At the r²SCAN level, strontium molybdenum oxide (SrMoO3) (space group C2/c, monoclinic) shows a magnetic moment of 0.00 μB/formula unit.